crystal  symmetry  functional  remark  result  experiment
PdFe15  Pm-3m, cubic  r2SCAN  -  energy above hull 1 meV/atom; cohesive energy 4.65 eV/atom; states at Fermi level 0.66 per eV per atom; unenhanced Sommerfeld coefficient 24.8 mJ/(mol K²); density 8.19 g/cm³  -
Rh3Mg2P  R-3m, rhombohedral  r2SCAN  -  energy above hull 47 meV/atom; cohesive energy 4.51 eV/atom; states at Fermi level 0.52 per eV per atom; unenhanced Sommerfeld coefficient 7.38 mJ/(mol K²); density 7.19 g/cm³  -
AuAs2  Pnnm  r2SCAN  -  energy above hull 59 meV/atom; cohesive energy 3.03 eV/atom; states at Fermi level 0.42 per eV per atom; unenhanced Sommerfeld coefficient 2.94 mJ/(mol K²); density 9.12 g/cm³; formation energy with spin-orbit coupling 0.000 eV/atom  -
GaAg2Sr6  Fmmm, orthorhombic  r2SCAN  -  energy above hull 27 meV/atom; cohesive energy 2.37 eV/atom; states at Fermi level 0.68 per eV per atom; unenhanced Sommerfeld coefficient 14.40 mJ/(mol K²); density 3.97 g/cm³  -
Na2NiRh3F12  R-3m  r2SCAN+U  -  energy above hull 120 meV/atom; states at Fermi level 0.24 per eV per atom; unenhanced Sommerfeld coefficient 10.1 mJ/(mol K²); density 3.73 g/cm³  -
AuLaGe3  I4mm, tetragonal  r2SCAN  -  energy above hull 102 meV/atom; cohesive energy 4.28 eV/atom; states at Fermi level 0.41 per eV per atom; unenhanced Sommerfeld coefficient 4.80 mJ/(mol K²); density 8.63 g/cm³; formation energy with spin-orbit coupling -0.496 eV/atom  -
CuCo3Y4  Pmm2, orthorhombic  r2SCAN  -  energy above hull 54 meV/atom; cohesive energy 4.41 eV/atom; states at Fermi level 0.56 per eV per atom; unenhanced Sommerfeld coefficient 10.64 mJ/(mol K²); density 5.87 g/cm³  -
ZnPt4Mg3  I4/mmm, tetragonal  r2SCAN  -  energy above hull 0.0 meV/atom; cohesive energy 4.51 eV/atom; states at Fermi level 0.21 per eV per atom; unenhanced Sommerfeld coefficient 3.92 mJ/(mol K²); density 12.65 g/cm³; formation energy with spin-orbit coupling -0.812 eV/atom  -
Sn2CuNiY  I-4m2, tetragonal  r2SCAN  -  energy above hull 102 meV/atom; cohesive energy 4.23 eV/atom; states at Fermi level 0.39 per eV per atom; unenhanced Sommerfeld coefficient 4.55 mJ/(mol K²); density 7.46 g/cm³; formation energy with spin-orbit coupling -0.391 eV/atom  -
Os4Nd3Ge13  Pm-3n, cubic  r2SCAN  4f levels left out  energy above hull 66 meV/atom; states at Fermi level 0.42 per eV per atom; unenhanced Sommerfeld coefficient 19.6 mJ/(mol K²); density 9.35 g/cm³; formation energy with spin-orbit coupling -0.319 eV/atom  -
In3MgSr3  C2/m, monoclinic  r2SCAN  -  energy above hull 27 meV/atom; cohesive energy 2.52 eV/atom; states at Fermi level 0.77 per eV per atom; unenhanced Sommerfeld coefficient 12.74 mJ/(mol K²); density 4.40 g/cm³  -
Sc4GeSiN2  P-6m2, hexagonal  r2SCAN  -  energy above hull 138 meV/atom; cohesive energy 5.67 eV/atom; states at Fermi level 0.26 per eV per atom; unenhanced Sommerfeld coefficient 4.96 mJ/(mol K²); density 4.22 g/cm³  -
pyrite-type PbO2  Pa-3  r2SCAN  -  energy above hull 35 meV/atom; cohesive energy 3.76 eV/atom; states at Fermi level 0.04 per eV per atom; unenhanced Sommerfeld coefficient 0.30 mJ/(mol K²); density 10.28 g/cm³; formation energy with spin-orbit coupling -0.842 eV/atom  PbO2 (P42/mnm): cohesive energy = 970.7 kJ/mol (standard enthalpy of atomisation at 298 K), density = 9.37 g/cm³ (298 K); PbO2 (tetragonal, P42/mnm): formation enthalpy = -277.4 kJ/mol (298 K)
black P  Cmce  r2SCAN+rVV10  -  energy above hull 0.0 meV/atom; cohesive energy 3.55 eV/atom; states at Fermi level 0.004 per eV per atom; unenhanced Sommerfeld coefficient 0.01 mJ/(mol K²); density 2.61 g/cm³  cohesive energy = 3.43 eV per atom (black phosphorus), density = 2.699 g/cm³ (black phosphorus, 293 K)
La2PdAu  P21/m  r2SCAN  -  energy above hull 8 meV/atom; cohesive energy 4.71 eV/atom; states at Fermi level 0.90 per eV per atom; unenhanced Sommerfeld coefficient 8.52 mJ/(mol K²); density 9.03 g/cm³; formation energy with spin-orbit coupling -0.879 eV/atom  -
In2Mg3Li3  R3m, rhombohedral  r2SCAN  -  energy above hull 0.0 meV/atom; cohesive energy 2.10 eV/atom; states at Fermi level 0.21 per eV per atom; unenhanced Sommerfeld coefficient 4.00 mJ/(mol K²); density 3.35 g/cm³  -